## UCd11
Experimental results
Sommerfeld coefficient: 840 mJ/(mol K²)

## NbN0.84 (Fm-3m, B1)
Experimental results
Sommerfeld coefficient: 3.02 mJ/(mol K²)

## UBe13 (extrapolated to 0 K)
Experimental results
Sommerfeld coefficient: 1100 mJ/(mol K²)

## Nb3Ga (Pm-3n, A15)
Experimental results
Sommerfeld coefficient: 46 mJ/(mol K²)

## C24Cs
Experimental results
Sommerfeld coefficient: 6.2 mJ/(mol K²)

## Pr (P63/mmc, dhcp)
Experimental results
Sommerfeld coefficient: 22 mJ/(mol K²)

## CeSi (Pnma, FeB type, low-temperature value, magnetically ordered state)
Experimental results
Sommerfeld coefficient: 22 mJ/(mol K²)

## Re (hex)
Experimental results
Sommerfeld coefficient: 2.3 mJ/(mol K²)